{"compound": "BaI₂·2H₂O", "space_group": "C2/c", "method": "r2SCAN", "conventional cell volume (36 atoms) [Å³]": 678.6}
{"compound": "BaCaSi", "space_group": "P4/nmm", "method": "r2SCAN", "cell volume (Z = 2) [Å³]": 202.6}
{"compound": "ZnCoS2", "space_group": "I-42d", "method": "r²SCAN+rVV10", "volume of the conventional unit cell [Å³]": 297.6, "number of formula units Z": 4, "volume per atom [Å³]": 18.60}
{"compound": "CsRbH₂Br₄", "space_group": "I422", "method": "HSE06", "cell volume [Å³]": 547.0, "number of formula units Z": 2, "volume per atom [Å³]": 34.19}
{"compound": "Zr₃Ta₂Nb₂N₇", "space_group": "R3m", "method": "PBE", "conventional cell volume (hexagonal axes, 42 atoms) [Å³]": 476.2}
{"compound": "La₂Ru₂Al", "space_group": "P2₁/c", "method": "r2SCAN", "conventional cell volume [Å³]": 223.3, "number of formula units Z": 2}
{"compound": "ordered K₁.₅Na₀.₅MoO₄", "space_group": "C2/c", "method": "r2SCAN", "unit-cell volume [Å³]": 948.6, "number of atoms in the cell": 56}
{"compound": "ordered Ga₀.₄Al₀.₆N", "space_group": "I4/mmm", "method": "SevenNet-0 (machine-learned potential)", "conventional cell volume [Å³]": 176.2, "number of atoms in the cell": 20}
{"compound": "Hf₂TaInC₂", "space_group": "P6₃/mmc", "method": "r2SCAN", "cell volume V (Z = 2) [Å³]": 183.0, "volume per atom [Å³]": 15.25}
{"compound": "IrPdPtAgO₆", "space_group": "R3", "method": "SevenNet-0 (machine-learned potential)", "unit cell volume (hexagonal axes, Z = 3) [Å³]": 361.1}
{"compound": "HgGe₂Br₆", "space_group": "P3̄m1", "method": "vdW-DF", "unit cell volume [Å³]": 285.7, "number of atoms in the cell": 9, "volume per atom [Å³]": 31.74}
{"compound": "Nb₆CrRh", "space_group": "I4/mmm", "method": "r2SCAN", "conventional cell volume [Å³]": 266.9, "number of formula units Z": 2, "volume per atom [Å³]": 16.68}
{"compound": "Ba₃In₂(AsO₄)₄", "space_group": "P2₁/c", "method": "HSE06", "volume of the conventional unit cell [Å³]": 760.0, "number of atoms in the cell": 50, "volume per atom [Å³]": 15.20}
{"compound": "Cs₂InCl₅", "space_group": "P4/mmm", "method": "r2SCAN", "volume of the conventional unit cell (Z = 1) [Å³]": 288.9}
{"compound": "SrV₂PdS₈", "space_group": "P3̄", "method": "LDA+U", "cell volume V (Z = 1) [Å³]": 238.8}
{"compound": "AgNiF₆", "space_group": "R3̄", "method": "r²SCAN+U", "unit cell volume (hexagonal axes) [Å³]": 294.2, "number of atoms in the cell": 24, "volume per atom [Å³]": 12.26}